First-principles data

[r2SCAN meta-GGA] PbCdUO₆ (Pmma, orthorhombic): E_form = -2.08 eV per atom
[r2SCAN meta-GGA] TiNi5Ge (P-1): E_form = -0.33 eV per atom
[r2SCAN meta-GGA] CrPt₆Cu₅ (Immm, orthorhombic): E_form = -0.23 eV per atom
[r2SCAN meta-GGA] ordered La₂In₀.₅Ga₀.₅ (C2/m, monoclinic): E_form = -0.45 eV per atom
[r²SCAN+U] Bi2FeO6 (P42/mnm): E_form = -1.21 eV per atom
[r2SCAN meta-GGA] KCu(HSeO₃)₂Cl (P2/c, monoclinic): E_form = -1.08 eV per atom
[r2SCAN meta-GGA] BeCu₂GeSe₄ (I-4, tetragonal): E_form = -0.46 eV per atom
[r2SCAN meta-GGA] NaLi₆IrO₆ (C2/m, monoclinic): E_form = -1.73 eV per atom